DFT results

LaPtF7 in P2_1/c, no. 14 | r²SCAN | conduction-band density-of-states effective mass 16 m0 | electron effective density of states (Nc) at 300 K 1.6e+21 per cm³ | energy separation between the two lowest conduction bands 0.00 eV | effective hole mass 9.0 m0 | effective hole mass for density of states calculations 16 m0 | VB effective density of states at 300 K 1.6e+21 per cm³
Ba4BiSe2 in I4_1/amd, no. 141 | r2SCAN+rVV10 | magnitude of e²qQ/h at the Bi site 44.7 MHz | highest NQR transition frequency for Bi 7.46 MHz | EFG V_zz (Se) -3.51 ×10²¹ V/m² | Se-site field-gradient asymmetry parameter 0.10
Y2ScGaN in P4/mmm, no. 123 | r²SCAN | magnitude of e²qQ/h at the N site 0.045 MHz | highest NQR transition frequency for N 0.034 MHz
KPb2UBr8 in P2/m, no. 10 | r2SCAN+U | computed band gap E_g 1.70 eV
Sc2MnFeGe2C in Cm, no. 8 | r²SCAN | log-log slope of magnetic moment versus volume 1.84 | bulk modulus (K) 110 GPa
Rb2Te5 in C2/m, no. 12 | HSE06+SOC | intrinsic electrical conductivity in the most conductive direction divided by the relaxation time at 600 K 0.011 ×10¹⁸ per Ω m s | intrinsic electrical conductivity in the most conductive direction divided by the relaxation time at 900 K 0.27 ×10¹⁸ per Ω m s | electrical conductivity divided by relaxation time (undoped, second-best conducting axis, 600 K) 0.0038 ×10¹⁸ per Ω m s | electrical conductivity divided by relaxation time (undoped, second-best conducting axis, 900 K) 0.071 ×10¹⁸ per Ω m s | undoped electrical conductivity normalised by relaxation time τ (third principal axis, 600 K) 0.0016 ×10¹⁸ per Ω m s | undoped electrical conductivity normalised by relaxation time τ (third principal axis, 900 K) 0.034 ×10¹⁸ per Ω m s
praseodymium tribromide in P6_3/m, no. 176, absolute temperature 300 K | r2SCAN+rVV10 | median heat-carrier speed in the least thermally conductive direction 1.3 km s⁻¹ | median lifetime of heat-carrying phonons along the direction of lowest thermal conductivity 6.7 ps
Ca2Ag2Al in C2/m, no. 12 | r²SCAN | absorption cross section per unit volume of a small sphere in water from 400 to 700 nm 31 μm²/μm³ | absorption cross section per unit volume of a small sphere in water from 700 to 1350 nm 4.7 μm²/μm³
Rb6AgCl5 in C2/m | r2SCAN+rVV10 | EFG V_zz (Ag) -0.135 ×10²¹ V/m² | Ag-site field-gradient asymmetry parameter 0.19
Sc3RhO6 in R-3, no. 148, absolute temperature 600 K | r²SCAN | lattice contribution to the thermal conductivity 7.6 W/(m·K) | lattice thermal conductivity without isotope scattering 7.6 W/(m·K) | lattice thermal conductivity including grain-boundary scattering (100 nm grains) 5.5 W/(m·K) | lattice thermal diffusivity 2.3 mm²/s | isochoric volumetric heat capacity 3.30 MJ/(m³ K) | mode-heat-capacity-weighted average anharmonic linewidth as a percentage of frequency 2.3
TiMo2Si in P42/mmc | r²SCAN | compression modulus 222 GPa
Fr8I3Br4 in C2/m | r2SCAN+rVV10 | electron population outside the atomic regions per formula unit 0.31
GdRhGa in C2/m, no. 12 | GGA-PBEsol | density of states N(E) averaged over approximately E_F ± 0.2 eV 0.538 states/eV per atom | spin polarization near E_F -5.45 % | largest local magnetic moment (spin contribution) 6.789 μB | energy difference ΔE with respect to the P-62m phase 82.40 meV atom⁻¹
diamond (001) covered by ZrW2 | r²SCAN | interfacial energy σ 3.72 J/m^2
(001)-oriented WPt2Ni2 surface in C2/m, no. 12, 8.6 Å thick film | r2SCAN+rVV10 | density of states N(E) averaged over approximately E_F ± 0.2 eV 1.082 states/eV per atom
Rh2Pt5 in C2/m, no. 12, ε = +2% along [100], all other strain components zero | r²SCAN | mean distance to the closest neighbouring atom 2.742 Å | shortest Pt–neighbor distance in the first coordination shell 2.732 Å | longest Pt bond length in the first coordination shell 2.843 Å